At the DFT-r2SCAN level, ScLuSr3O6 in C2, #5 shows a volume of the unit cell (22 atoms) of 343.2 Å³. At the rVV10 level, C10H8N2S2 in P21/c, #14 shows a volume of the unit cell of 462.8 Å³ and a number of formula units Z of 2.